Simulation summary

DFT-r2SCAN gives BaNi in Cmcm, No. 63 a barium 5p occupation number per atom of 6.0, a band center ε_5p − EF of occupied Ba states of -14.10 eV, a nickel 3d occupation number per atom of 9.1 and a band center ε_3d − EF of occupied Ni states of -1.65 eV. r2SCAN+rVV10 predicts that C₁₄H₁₀BrN₃ in Cc, No. 9 has a bromine 4p occupation number per atom of 5.0 and a VBM-referenced center of mass of the occupied Br 4p partial DOS of -3.39 eV. r2SCAN+rVV10 gives Sr5Al2As6 in Pbam an aluminum 3p occupation number per atom of 1.9, an arsenic 4s occupation number per atom of 1.7, a VBM-referenced center of mass of the occupied As 4s partial DOS of -10.31 eV, an arsenic 4p occupation number per atom of 4.4 and a VBM-referenced center of mass of the occupied As 4p partial DOS of -2.10 eV. DFT-r2SCAN gives CaMg₂Ni₉ in R3̄m, No. 166 a nickel 3d occupation number per atom of 8.9 and a band center ε_3d − EF of occupied Ni states of -1.92 eV. DFT-r2SCAN predicts that La₄Ni₃Zn in Pmm2, No. 25 has a lanthanum 5d occupation number per atom of 2.4, a band center ε_5d − EF of occupied La states of -1.77 eV, a lanthanum 4f occupation number per atom of 0.2, a band center ε_4f − EF of occupied La states of -1.41 eV, a nickel 3d occupation number per atom of 8.9 and a band center ε_3d − EF of occupied Ni states of -1.76 eV. DFT-r2SCAN predicts that Ba₂Ge₂Sr in Immm, No. 71 has a barium 5p occupation number per atom of 6.0, a band center ε_5p − EF of occupied Ba states of -13.88 eV, a germanium 4s occupation number per atom of 1.7, a band center ε_4s − EF of occupied Ge states of -7.46 eV, a germanium 4p occupation number per atom of 3.9 and a band center ε_4p − EF of occupied Ge states of -1.25 eV. r2SCAN+rVV10 predicts that (NH₄)₃Zr₂(SO₄)F₉·2H₂O in C2/m, No. 12 has a nitrogen 2p occupation number per atom of 4.2, a VBM-referenced center of mass of the occupied N 2p partial DOS of -6.90 eV, a hydrogen 1s occupation number per atom of 0.4, a VBM-referenced center of mass of the occupied H 1s partial DOS of -7.07 eV, a zirconium 4d occupation number per atom of 1.5 and a VBM-referenced center of mass of the occupied Zr 4d partial DOS of -4.62 eV. DFT-r2SCAN gives Cs3Ca2PbF9 in P-3m1 a fluorine 2p occupation number per atom of 5.8 and a VBM-referenced center of mass of the occupied F 2p partial DOS of -2.27 eV. DFT-r2SCAN gives AuCd₂La in Cmcm, No. 63 a cadmium 4d occupation number per atom of 9.9 and a band center ε_4d − EF of occupied Cd states of -9.19 eV. DFT-r2SCAN gives C₂KLaO₆ in C2/c, No. 15 a potassium 3p occupation number per atom of 6.0, a VBM-referenced center of mass of the occupied K 3p partial DOS of -11.44 eV, a lanthanum 5d occupation number per atom of 1.1, a VBM-referenced center of mass of the occupied La 5d partial DOS of -3.88 eV, a lanthanum 4f occupation number per atom of 0.2 and a VBM-referenced center of mass of the occupied La 4f partial DOS of -2.32 eV. r2SCAN+rVV10 predicts that C₂₄H₃₈Br₂NiO₂P₂ in P1̄, No. 2 has a phosphorus 3p occupation number per atom of 2.4, a VBM-referenced center of mass of the occupied P 3p partial DOS of -4.77 eV, an oxygen 2p occupation number per atom of 4.3, a VBM-referenced center of mass of the occupied O 2p partial DOS of -5.17 eV, a bromine 4p occupation number per atom of 5.5 and a VBM-referenced center of mass of the occupied Br 4p partial DOS of -2.17 eV. DFT-r2SCAN predicts that HfTiGe2O8 in I-4m2 has a hafnium 5d occupation number per atom of 1.6, a VBM-referenced center of mass of the occupied Hf 5d partial DOS of -3.13 eV, a titanium 3d occupation number per atom of 1.9, a VBM-referenced center of mass of the occupied Ti 3d partial DOS of -2.89 eV, a germanium 4s occupation number per atom of 0.5 and a VBM-referenced center of mass of the occupied Ge 4s partial DOS of -6.79 eV. r2SCAN+rVV10 gives AsK₂P₂ in Fmmm, No. 69 a potassium 3p occupation number per atom of 6.0, a VBM-referenced center of mass of the occupied K 3p partial DOS of -14.89 eV, an arsenic 4s occupation number per atom of 1.7, a VBM-referenced center of mass of the occupied As 4s partial DOS of -11.10 eV, an arsenic 4p occupation number per atom of 3.7 and a VBM-referenced center of mass of the occupied As 4p partial DOS of -3.38 eV. r2SCAN+rVV10 predicts that C12H24AgI3S6 in C2/m has an iodine 5p occupation number per atom of 5.2 and a VBM-referenced center of mass of the occupied I 5p partial DOS of -2.27 eV. DFT-r2SCAN predicts that AgHfZn₁₄ in Amm2, No. 38 has a hafnium 5d occupation number per atom of 4.3, a band center ε_5d − EF of occupied Hf states of -1.99 eV, a silver 4d occupation number per atom of 9.8, a band center ε_4d − EF of occupied Ag states of -5.46 eV, a zinc 3d occupation number per atom of 10 and a band center ε_3d − EF of occupied Zn states of -7.77 eV. r2SCAN+U gives Pm3FeO6 in Cmc21 a promethium 5d occupation number per atom of 1.2, a VBM-referenced center of mass of the occupied Pm 5d partial DOS of -2.35 eV, an iron 3d occupation number per atom of 5.7, a VBM-referenced center of mass of the occupied Fe 3d partial DOS of -4.89 eV, an oxygen 2p occupation number per atom of 4.9 and a VBM-referenced center of mass of the occupied O 2p partial DOS of -1.82 eV. DFT-r2SCAN gives Ce₂Si₇ in Cmmm, No. 65 a cerium 5d occupation number per atom of 2.6, a band center ε_5d − EF of occupied Ce states of -3.55 eV, a cerium 4f occupation number per atom of 1.2, a band center ε_4f − EF of occupied Ce states of -0.69 eV, a silicon 3p occupation number per atom of 2.6 and a band center ε_3p − EF of occupied Si states of -4.13 eV. r2SCAN+rVV10 predicts that C₂₂H₃₀O₆S₂ in P1̄, No. 2 has a sulfur 3p occupation number per atom of 1.7 and a VBM-referenced center of mass of the occupied S 3p partial DOS of -7.36 eV. DFT-r2SCAN predicts that BaSr2CaAu in P4/mmm has a barium 5p occupation number per atom of 6.0, a band center ε_5p − EF of occupied Ba states of -14.84 eV, a gold 5d occupation number per atom of 9.9 and a band center ε_5d − EF of occupied Au states of -4.94 eV. DFT-r2SCAN predicts that Ca₂Cu₆Ge₅ in I4/mmm, No. 139 has a copper 3d occupation number per atom of 9.7, a band center ε_3d − EF of occupied Cu states of -3.31 eV, a germanium 4s occupation number per atom of 1.5, a band center ε_4s − EF of occupied Ge states of -8.94 eV, a germanium 4p occupation number per atom of 3.5 and a band center ε_4p − EF of occupied Ge states of -3.15 eV. r2SCAN+U gives B₆MnO₁₈Sr₆Y in P1̄, No. 2 an oxygen 2p occupation number per atom of 5.1 and a VBM-referenced center of mass of the occupied O 2p partial DOS of -3.23 eV. DFT-r2SCAN gives CN₃Ta₄ in Pm3̄m, No. 221 a tantalum 5d occupation number per atom of 3.3, a band center ε_5d − EF of occupied Ta states of -4.81 eV, a carbon 2p occupation number per atom of 3.4, a band center ε_2p − EF of occupied C states of -5.36 eV, a nitrogen 2p occupation number per atom of 4.2 and a band center ε_2p − EF of occupied N states of -6.96 eV. DFT-r2SCAN predicts that Hf₃Ir₂Sn₃ in P6̄2m, No. 189 has a tin 5p occupation number per atom of 2.8 and a band center ε_5p − EF of occupied Sn states of -3.76 eV. r2SCAN+rVV10 gives Se₃Sr in Aea2, No. 41 a selenium 4p occupation number per atom of 4.5 and a VBM-referenced center of mass of the occupied Se 4p partial DOS of -3.37 eV.